{"formula": "MnCrF5", "sg": "C2/c", "xc": "r²SCAN+U", "C_v(50 K) [J/(mol K)]": 28.7, "C_v(100 K) [J/(mol K)]": 72.8, "C_v(200 K) [J/(mol K)]": 122.5, "C_v(298 K) [J/(mol K)]": 144.9, "C_v(600 K) [J/(mol K)]": 165.9, "C_v(1000 K) [J/(mol K)]": 171.5}
{"formula": "CoIn", "sg": "P6/mmm", "xc": "r²SCAN", "cohesion energy [eV/atom]": 3.55, "D(E_F) [per eV per atom]": 0.53, "band-structure Sommerfeld coefficient γ_band [mJ/(mol K²)]": 2.48, "ρ [g/cm³]": 8.13}
{"formula": "Ir4Pt2AlCo5", "sg": "I4/mmm", "xc": "PBEsol+DMFT", "Sommerfeld parameter γ [mJ/(mol K²)]": 93.32}
{"formula": "ordered W0.75Mo0.25", "sg": "P4/mmm, tetragonal", "xc": "r²SCAN", "50 K vibrational entropy [J/(mol K)]": 1.8, "100 K vibrational entropy [J/(mol K)]": 9.0, "200 K vibrational entropy [J/(mol K)]": 22.1, "298 K vibrational entropy [J/(mol K)]": 31.2, "600 K vibrational entropy [J/(mol K)]": 48.1, "1000 K vibrational entropy [J/(mol K)]": 60.7}
{"formula": "Rh3Ni2Pt2", "sg": "Cmcm, orthorhombic", "xc": "PBEsol+DMFT", "Sommerfeld parameter γ [mJ/(mol K²)]": 46.179}
{"formula": "Y4MgIr", "sg": "F-43m", "xc": "r²SCAN", "E_above_hull [meV/atom]": 1, "cohesion energy [eV/atom]": 4.66, "D(E_F) [per eV per atom]": 1.02, "band-structure Sommerfeld coefficient γ_band [mJ/(mol K²)]": 14.34, "ρ [g/cm³]": 5.79, "heat of formation with spin-orbit effects included [eV/atom]": -0.439}
{"formula": "Ag2GaBS4", "sg": "I-4", "xc": "r²SCAN", "50 K vibrational entropy [J/(mol K)]": 39.2, "100 K vibrational entropy [J/(mol K)]": 91.2, "200 K vibrational entropy [J/(mol K)]": 176.8, "298 K vibrational entropy [J/(mol K)]": 240.8, "600 K vibrational entropy [J/(mol K)]": 368.8, "1000 K vibrational entropy [J/(mol K)]": 468.0}
{"formula": "Y4GaTe3", "sg": "Cmmm, orthorhombic", "xc": "r²SCAN+rVV10", "E_above_hull [meV/atom]": 11, "cohesion energy [eV/atom]": 4.91, "D(E_F) [per eV per atom]": 0.32, "band-structure Sommerfeld coefficient γ_band [mJ/(mol K²)]": 6.08, "ρ [g/cm³]": 5.90, "heat of formation with spin-orbit effects included [eV/atom]": -1.410}